Calculated properties

r2SCAN gives SmAu₂Al₂ [P4/nmm] a wavelength (dip in reflectance) of 400 nm and a reflectance (dip in reflectance) of 40 %.
HSE06 gives Y₂TeS [R3m] a calculated band gap of 0.00 eV.
a model fitted to full electron-phonon transport (PBEsol, on bands fitted to HSE06's, with spin-orbit coupling) predicts that BeTe [P63mc] has a best power factor with holes, as a mean over directions, by a model fitted to full matrix elements of 20 μW/(cm K²).
r2SCAN+U gives Co₂Si(P₂O₇)₂ [C2/c] (calculated at 600 K) a cubic forces at classical thermal displacements percent of harmonic of 18, a four phonon percent of heat carrying phonons scattering of 24 and a tunnelling percent of conductivity of 50.
When KCl (Fm-3m) is measured, the formation enthalpy is -436 kJ/mol, or -2.26 eV/atom (NaCl type). SCAN predicts that B1 potassium chloride has a formation energy of -2.26 eV per atom.
r2SCAN+rVV10 predicts that Cu₂HgSnTe₂S₂ [Fmm2] (calculated at 300 K) has a lattice thermal conductivity (a) of 1.2 W/(m K), a lattice thermal conductivity (b) of 1.1 W/(m K) and a lattice thermal conductivity (c) of 0.76 W/(m K).
HSE06+D3 gives ThPo₂ [P3̄m1] a calculated least direct gap of 1.54 eV, a calculated band gap with spin-orbit coupling of 0.51 eV, a density of 9.28 g/cm³ and an energy above competing phases of 163 meV/atom.
r2SCAN+rVV10 shifted to the HSE06 gap predicts that copper(II) tetrachloroaluminate [P2₁/c] has a refractive index at 589 nm (at 35° from a) of 1.70, a refractive index at 589 nm (along b) of 1.74 and a refractive index at 589 nm (at 39° from c) of 1.80.
r2SCAN predicts that PuZrAs2 [R-3m] has a net magnetic moment of 0.00 μB per atom.
r2SCAN+rVV10 on a learned potential's paths gives Sb vacancy (V_Sb) diffusion in FePtSb₆ [C2/m] (path: the easiest that leads in all three directions) a migration barrier in all three directions of 1.25 eV.
PET-OMAD-S (machine-learned potential) predicts that In₄SbP₃ [Pm3̄m] has a lowest optical phonon at the zone centre (negative if imaginary) of 16.51 cm⁻¹.
r2SCAN+U gives Ce3WO6Cl3 [P63/m] an electron density of states mass of 6.7 m_e, an effective density of conduction states at 300 K of 4.3e+20 per cm³, a distance to the next conduction band of its spin of 0.00 eV, a distance to the conduction bottom of the other spin of 0.04 eV, a hole density of states mass of 34 m_e and an effective density of valence states at 300 K of 4.9e+21 per cm³.
r2SCAN gives Pd₈GaAl₂ [C2/m] a colour CIELAB (L*) of 81, a colour CIELAB (a*) of 0.00, a colour CIELAB (b*) of 4 and a colour CIELAB (C*) of 4.
r2SCAN gives SrCa₂Pd₂ [P4/mbm] a mean Bader charge (Sr) of 0.88 e, a mean Bader charge (Ca) of 1.29 e and a mean Bader charge (Pd) of -1.74 e.
r2SCAN+rVV10 with HSE06 band edges predicts that Mg on Er's site in PrErH2Cl4 [P-6m2] (remark: 4f levels left out) has a transition level above valence band (+1/-1) of 2.22 eV and a transition level below conduction band (+1/-1) of 2.77 eV.
GW (G0W0@r2SCAN) gives BeCdSi₂P₄ [I4̄] a calculated least direct gap of 2.25 eV, a quasiparticle weight at valence top of 0.78, a quasiparticle weight at conduction bottom of 0.79, a calculated band gap with spin-orbit coupling of 2.23 eV and a calculated least direct gap with spin-orbit coupling of 2.23 eV.